Computed values

PET-OMAD-S (machine-learned potential) run on Rb2ClF (space group P4/mmm) finished: volume of the unit cell (4 atoms) = 119.1 Å³
DFT (r2SCAN) run on PtAuZn₄ (space group C2/m) finished: unit cell volume (Z = 2) = 208.8 Å³